DFT results

## Ag2GeHgSeTe3 in Cm
HSE06+D3 results
volume of the conventional unit cell: 463.0 Å³
number of formula units Z: 2

## antiperovskite Y3TlC in Pm-3m
WC results
volume of the conventional unit cell (5 atoms): 115.3 Å³

## C3Ge3Nb2Ta4 in C2/c
r2SCAN results
volume of the conventional unit cell: 682.6 Å³
number of formula units Z: 4

## As2Se2TiZr in Imm2
r2SCAN results
volume of the conventional unit cell (12 atoms): 232.9 Å³
volume per atom: 19.41 Å³

## Al2AsSb in P3m1
LDA results
volume of the conventional unit cell: 101.1 Å³
number of formula units Z: 1
volume per atom: 25.27 Å³

## copper magnesium tin telluride (Cu2MgSnTe4) in I-4
r2SCAN+rVV10 results
volume of the conventional unit cell (Z = 2): 473.0 Å³

## NaYGeSe4 in P21/m
r2SCAN results
volume of the conventional unit cell (14 atoms): 371.3 Å³

## sodium iron zinc arsenide (Na4Fe3ZnAs4) in Pmm2
PET-OMat-S (machine-learned potential) results
volume of the conventional unit cell (Z = 1): 226.8 Å³